{"formula": "orthorhombic NiPdW", "sg": "Cmcm", "xc": "DFT-r2SCAN", "imaginary dielectric function ε2 (interband only) at 0.5 eV": 58, "imaginary dielectric function ε2 (interband only) at 0.75 eV": 38, "imaginary dielectric function ε2 (interband only) at 1 eV": 35, "imaginary dielectric function ε2 (interband only) at 1.25 eV": 30, "imaginary dielectric function ε2 (interband only) at 1.5 eV": 24, "imaginary dielectric function ε2 (interband only) at 2 eV": 29}
{"formula": "rhombohedral AlCa₂Mg₃", "sg": "R3̄m", "xc": "DFT-r2SCAN", "imaginary dielectric function ε2 (interband only) at 3 eV": 6.8, "imaginary dielectric function ε2 (interband only) at 5 eV": 2.9}